DFT results

* BaW2O6 (space group C2/m): r2SCAN average nearest-neighbor distance around W (CN = 6) 1.995 Å